{"compound": "monoclinic MgMn4Ta4Nb4O24", "space_group": "P2", "method": "r²SCAN+U", "hole mass along the a-axis [m_0]": 1.6}